Simulation summary

Formula; Space group; Functional; Result
triclinic Rb3Ag2HP4O14; P-1, #2; r²SCAN; unit-cell volume (Z = 1) 371.3 Å³
cubic LuLa3O; Pm-3m, #221; r²SCAN; "volume of the unit cell 137.7 Å³; number of atoms in the cell 5; volume per atom 27.53 Å³"